DFT results

| Compound | Symmetry | Theory | Transition-state energy for CH₄ dissociation (MLIP energies and geometries) [eV] | MLIP molecular adsorption energy of CH₄ (MLIP-relaxed structures) [eV] | E_ads(dissociated CH₄, adjacent fragments, MLIP//MLIP) [eV] |
|---|---|---|---|---|---|
| PtLuP (101̄1) | P6̄m2 | PET-MAD | 0.89 | -0.30 | -0.42 |